{"compound": "Hg₂PbS₂I₂", "space_group": "P4/mbm, No. 127", "method": "r²SCAN+rVV10", "unit cell volume [Å³]": 848.4, "number of formula units Z": 4}
{"compound": "Au8MnCu3", "space_group": "C2/m", "method": "HSE06", "unit cell volume [Å³]": 387.0, "number of atoms in the cell": 24, "volume per atom [Å³]": 16.12}
{"compound": "W₂Ca₂SrBa₃O₁₂", "space_group": "P1, No. 1", "method": "r²SCAN", "unit cell volume (20 atoms) [Å³]": 292.0}
{"compound": "orthorhombic PbCsBr₃", "method": "PBEsol", "unit cell volume [Å³]": 734.2, "number of formula units Z": 4}
{"compound": "TeO₂", "space_group": "Pnma, No. 62", "method": "r²SCAN+rVV10", "unit cell volume (Z = 4) [Å³]": 169.8}
{"compound": "Ge₂Sn₂STe₃", "space_group": "P4/mmm, No. 123", "method": "WC", "unit cell volume (8 atoms) [Å³]": 220.1}
{"compound": "ZnPb₂S₂Se", "space_group": "P3m1, No. 156", "method": "LDA", "unit cell volume (6 atoms) [Å³]": 135.1, "volume per atom [Å³]": 22.51}
{"compound": "PbPdF6", "space_group": "R-3", "method": "HSE06", "unit cell volume (hexagonal axes, 24 atoms) [Å³]": 391.4}